C3N4 (P63/m) by r2SCAN+rVV10 => total magnetic moment per atom 0.00 Bohr magnetons per atom